Simulation summary

Compound & Space group & System & Functional & Volume per atom [A^3/atom] \\
\hline
tetragonal KLiPo & P4/nmm & - & r2SCAN+rVV10 & 31.7 \\
HgAuSF & C2/c & - & r2SCAN+D4 & 20.8 \\
B1 SrTe & - & +3.6% isotropic strain within the (111) plane & LDA & 35.9 \\
monoclinic TlPaF$_6$ & P2/m & - & r2SCAN & 17.0 \\